| crystal | symmetry | theory | remark | result |
|---|---|---|---|---|
| NaNbS2 | P63/mmc | HSE | - | unit cell volume (Z = 2) 141.2 Å³ |
| rock-salt AlP | Fm-3m | LDA | - | volume of the conventional unit cell (8 atoms) 125.7 Å³ |
| hexagonal Ni2In | P63/mmc | r²SCAN | - | volume of the conventional unit cell (Z = 2) 81.93 Å³; volume per atom 13.66 Å³ |
| InGa3N3As | Cm | PET-OMat-S (machine-learned potential) | - | unit cell volume (16 atoms) 243.5 Å³ |
| Ag4CuF5 | I4/m | r²SCAN | - | conventional cell volume 281.2 Å³; number of formula units Z 2 |
| ZrAuGa | Pnma | SevenNet-0 (machine-learned potential) | doubtful: it relaxed to a cell whose proportions differ from the given one's by over 8% | unit cell volume (Z = 4) 222.9 Å³ |
| VPtS2Se2 | P2/m | PBE+D3(BJ) | - | unit cell volume (Z = 1) 112.1 Å³ |
| BaSrO2 | P4/mmm | r²SCAN | - | volume of the unit cell 77.52 Å³; number of formula units Z 1 |
| Hf3Sn | Pm-3m | SCAN | - | unit cell volume 84.17 Å³; number of formula units Z 1 |
| Lu2Pd2Pb | P4/mbm | r2SCAN+rVV10 | - | unit cell volume (10 atoms) 211.2 Å³ |
| LiIrS2 | R-3m | HSE | - | cell volume (hexagonal axes) 192.0 Å³; number of atoms in the cell 12 |
| YSbSe3 | R3m | r²SCAN | - | unit cell volume (hexagonal axes, 15 atoms) 428.1 Å³ |
| Fe4MnCo2Pt | P4/mmm | PET-OMat-S (machine-learned potential) | - | conventional cell volume 97.32 Å³; number of formula units Z 1 |
| CuAlO2 | P4mm | LDA | - | unit cell volume (4 atoms) 40.21 Å³; volume per atom 10.05 Å³ |
| Be5BCN3 | P-6m2 | HSE | - | conventional cell volume (Z = 1) 67.40 Å³ |
| Cu4AlGa2BS8 | C2 | GGA-PBEsol | doubtful: it relaxed to a cell whose proportions differ from the given one's by over 8% | conventional cell volume (32 atoms) 551.4 Å³ |